Calculated properties

Compound  Symmetry  Method  Result
AgIn12Ga6  R-3  DFT (r2SCAN)  unit cell volume (hexagonal axes, 57 atoms) 1402 Å³; volume per atom 24.60 Å³
Ni2PdCu3P6  R-3  PET-OMat-S (machine-learned potential)  unit cell volume (hexagonal axes, 36 atoms) 509.3 Å³
Pt5SSe4Te5  P3m1  rev-vdW-DF2  unit cell volume 334.3 Å³; number of formula units Z 1
Li2Zn2InSb  R3m  MACE-MPA-0 (machine-learned potential)  unit cell volume (hexagonal axes) 378.9 Å³; number of atoms in the cell 18
In2ScAl5N8  Cm  DFT (r2SCAN)  unit cell volume 386.0 Å³; number of atoms in the cell 32
RhIn2  Fm-3m  BEEF-vdW  unit cell volume (Z = 4) 267.5 Å³
SrPbMo2O8  I-4  DFT (r2SCAN)  unit cell volume (24 atoms) 355.8 Å³
Au2Br3Cl  Pm  rVV10  unit cell volume 170.6 Å³; number of atoms in the cell 6
AuSbTe  C2/m  PET-OMAD-S (machine-learned potential)  unit cell volume (12 atoms) 330.8 Å³
TiPdGe  P-62m  SevenNet-0 (machine-learned potential)  unit cell volume 143.6 Å³; number of atoms in the cell 9; volume per atom 15.95 Å³
ZnCo3Fe8O16  Pm  r²SCAN+U  unit cell volume (Z = 1) 298.2 Å³
RhTe  P21/c  r²SCAN+rVV10  unit cell volume 161.0 Å³; number of atoms in the cell 8
IrP2 (iridium diphosphide)  P2_1/c  DFT-PBEsol  unit cell volume (Z = 4) 180.9 Å³
Ni2Pd4Ge3  Amm2  DFT (r2SCAN)  unit cell volume (Z = 2) 253.4 Å³
Cs2Te  Pbcm  DFT (r2SCAN)  unit cell volume (12 atoms) 692.5 Å³
LaBiO2Te  Cmcm  DFT-PBE  unit cell volume 434.0 Å³; number of atoms in the cell 20
Ca2CoOsSi2  P-4m2  DFT (r2SCAN)  unit cell volume (6 atoms) 115.0 Å³
Sc5ZrN4  C2/m  DFT (r2SCAN)  unit cell volume 282.6 Å³; number of formula units Z 2
GaB2N2P  I-4m2  DFT (LDA)  unit cell volume (Z = 2) 112.1 Å³
AgTe3  R-3m  optB86b-vdW  unit cell volume (hexagonal axes) 335.4 Å³; number of atoms in the cell 12
W3Ge  Pm-3n  DFT (r2SCAN)  unit cell volume (8 atoms) 122.2 Å³; volume per atom 15.28 Å³
NaLi3B4C4  P-6m2  HSEsol  unit cell volume 97.17 Å³; number of formula units Z 1
Fe6PdPt3  P2_1/m  DFT (r2SCAN)  unit cell volume 272.8 Å³; number of formula units Z 2
BaHgSe2  Pnma  r²SCAN+rVV10  unit cell volume 486.7 Å³; number of atoms in the cell 16; volume per atom 30.42 Å³
K2LiVO4  Pbca  DFT (r2SCAN)  unit cell volume (64 atoms) 1140 Å³
6R-plumbous iodide  R-3m  DFT (LDA)  unit cell volume (hexagonal axes, 9 atoms) 354.4 Å³
Ti4Cr4C3N  I4mm  hybrid DFT (HSE06)  unit cell volume 251.5 Å³; number of formula units Z 2; volume per atom 10.48 Å³
KCrO2 (potassium chromite)  P6_3/mmc  DFT-PBE  unit cell volume 97.76 Å³; number of atoms in the cell 8
VPt  Pm-3m  OFR2  unit cell volume 29.63 Å³; number of atoms in the cell 2
Co2PdAu5Ni6  C2  EAM (force field)  unit cell volume (Z = 2) 378.5 Å³
GeSi3  R3m  DFT (r2SCAN)  unit cell volume (hexagonal axes, 12 atoms) 248.7 Å³
Na3CoAl2O6  C2/m  DFT (r2SCAN)  unit cell volume 224.2 Å³; number of formula units Z 2